Ca2NCl (space group R-3m) by r²SCAN+rVV10 → unit-cell volume (hexagonal axes, Z = 3) 224.2 Å³
h-ScN (space group P63/mmc) by GGA-PBEsol → unit-cell volume (Z = 2) 52.52 Å³, volume per atom 13.13 Å³